{"compound": "Cd2SeTe", "space_group": "I-42d", "system": "at 2 GPa", "method": "HSE06", "relative volume change [%]": -4.008}